Computed values

r2SCAN run on Sc2PCl2 in P-3m1 finished: surface energy for the energetically favored orientation and termination = 0.02 J m-2, electron work function for the energetically most favorable surface orientation and termination = 4.27 eV